Formula; Symmetry; Method; Result
CaFe2ZrO6; R3, rhombohedral; DFT (PBE); "unit cell volume (hexagonal axes) 339.9 Å³; number of formula units Z 3"
Li2AgIn; F-43m; DFT (PBEsol); "cell volume 272.1 Å³; number of atoms in the cell 16"
Fe2Pd5Ni2Si; P4/mmm; DFT-LDA; cell volume V (Z = 1) 126.7 Å³
Mg4IrBi; C2/c, monoclinic; r2SCAN meta-GGA; "unit cell volume (Z = 4) 588.2 Å³; volume per atom 24.51 Å³"
Hg4S3Se; Cm, monoclinic; r²SCAN+rVV10; "conventional cell volume 422.6 Å³; number of formula units Z 2"
MgZrAs2Se6; R3, rhombohedral; r²SCAN+rVV10; "unit-cell volume (hexagonal axes) 751.2 Å³; number of atoms in the cell 30"
TaNb6; I4/mmm, tetragonal; HISS; "conventional cell volume (Z = 2) 250.3 Å³; volume per atom 17.88 Å³"
Ta5VN6; P-6; r2SCAN meta-GGA; "cell volume V (12 atoms) 133.1 Å³; volume per atom 11.09 Å³"
NdCoSb3; Pbcm, orthorhombic; r2SCAN meta-GGA; "unit-cell volume (Z = 8) 951.6 Å³; volume per atom 23.79 Å³"
BaTi5GaN2; P-1; r2SCAN meta-GGA; "volume of the unit cell (72 atoms) 1312 Å³; volume per atom 18.22 Å³"
RhSi2; Fm-3m; SG4; "cell volume 177.8 Å³; number of formula units Z 4; volume per atom 14.82 Å³"
Zr4P3N; Pm-3m, cubic; DFT (PBEsol); "unit-cell volume 132.4 Å³; number of formula units Z 1"
Cr2NbMoN4; P3m1, trigonal; r2SCAN meta-GGA; "unit-cell volume 73.80 Å³; number of formula units Z 1"
CsTl2BiF6; Pmmm; HSE06 hybrid DFT; "volume of the unit cell 207.0 Å³; number of atoms in the cell 10; volume per atom 20.70 Å³"
CaGa; Pnma, orthorhombic; DFT (PBEsol); unit-cell volume (8 atoms) 204.4 Å³
RbTcF5; P4/mmm, tetragonal; HSE06+D3; "cell volume 128.7 Å³; number of atoms in the cell 7; volume per atom 18.39 Å³"
MgZr2ScRu2; I4mm, tetragonal; DFT (PBEsol); "unit cell volume 440.0 Å³; number of atoms in the cell 24"
Ta2Ru; I4/mcm, tetragonal; PET-OMat-S (machine-learned potential); "volume of the unit cell (Z = 4) 208.7 Å³; volume per atom 17.39 Å³"
ScNiF6; R-3; HSE06 hybrid DFT; unit-cell volume (hexagonal axes, 24 atoms) 338.6 Å³
Cs3NaTiO4; P2_13, cubic; r2SCAN meta-GGA; "cell volume V 877.3 Å³; number of formula units Z 4"
Ta6CSb; R-3, rhombohedral; TM; cell volume (hexagonal axes, Z = 3) 402.5 Å³
Mn3Sb2S6; C2, monoclinic; r²SCAN+rVV10; "unit cell volume 500.3 Å³; number of formula units Z 2; volume per atom 22.74 Å³"
LaScPd3; P2_1/c, monoclinic; r2SCAN meta-GGA; "unit cell volume 400.2 Å³; number of atoms in the cell 20; volume per atom 20.01 Å³"
Zr2O(PO4)2; Cmce, orthorhombic; r²SCAN+rVV10; "unit cell volume (Z = 4) 687.4 Å³; volume per atom 13.22 Å³"
Sc9Ir4Ge; P6_3/mmc, hexagonal; r2SCAN meta-GGA; conventional cell volume (Z = 2) 550.2 Å³
ZrSSe; P-3m1; DFT-LDA; "unit-cell volume 132.6 Å³; number of atoms in the cell 6"
PdNi3Si2; P4mm, tetragonal; mBEEF; conventional cell volume (Z = 1) 70.42 Å³
Na2Co3S6; P-31m, trigonal; DFT (PBE); "cell volume 194.5 Å³; number of atoms in the cell 11; volume per atom 17.68 Å³"
Hf2TiO6; P2_1/c, monoclinic; r2SCAN meta-GGA; volume of the unit cell (36 atoms) 411.1 Å³
cubic CdF2; -; revPBE; "unit-cell volume 169.7 Å³; number of atoms in the cell 12"
CsScO2; P4/nmm; vdW-DF-cx; "cell volume V 149.7 Å³; number of formula units Z 2"
Ag2HgSnTe2Se2; C2, monoclinic; r²SCAN+rVV10; volume of the unit cell (Z = 2) 482.6 Å³